{"compound": "langasite-type ZrGa₅La₃O₁₄", "method": "r2SCAN+U ΔSCF, scaled to measurement", "est. first 4f-to-5d transition energy of Ce(III) in absorption [eV]": 3.60}
{"compound": "SrCs₄H₆", "space_group": "R-3c", "method": "r2SCAN+U ΔSCF, scaled to measurement", "est. first 4f-to-5d transition energy of Ce(III) in absorption [eV]": 2.20}